CaZrGe2O7 (C2)
functional: DFT-r2SCAN
magnetic moment per formula unit: 0.00 μB

Na2MgGeO4 (Pc)
functional: DFT-HSE06
total spin moment: 0.00 μB per formula unit

FeTi2S4 (F-43m)
functional: DFT (LDA)
magnetic moment: 0.00 μB/formula unit

MoSCl (F-43m)
functional: r2SCAN+rVV10
total magnetic moment per formula unit: 0.00 μB